Computed values

Crystal & Symmetry & System & Functional & Result \\
\hline
Ga3Sn5F19 & I4cm & - & r2SCAN & hole mass (along c) 1.6 m_e \\
LaAuCdSb2 & P3m1 & on the lattice of LaAuZnSb2 & r2SCAN & mean distance to the nearest neighbour 2.821 Å; mean distance from the Cd site to its 4 nearest neighbours 2.803 Å \\